r2SCAN gives tetragonal BaMg2ZnSi [#107] a bare intraband plasma frequency ħω_p of 3.74 eV, a smallest principal Drude plasma energy ħω_p of 3.40 eV, an energy of the lowest plasmon mode of 11.21 eV, a LSPR quality factor −ε′/ε″ (λ = 633 nm) of 0.07, an opaque-surface solar absorptance α_sol of 48 % and a T_lum (film thickness 10 nm) of 27 %.

rVV10 gives C20H17N3O3 [P1] a longest H–X distance (X = first-shell neighbor) of 1.102 Å.